orthorhombic Sr₅LaAg₆ [Immm]
functional: DFT (r2SCAN)
states at the Fermi level: 0.77 per eV per atom

tetragonal Fe₄Co [I4/mmm]
functional: DFT (r2SCAN)
states at the Fermi level: 0.41 per eV per atom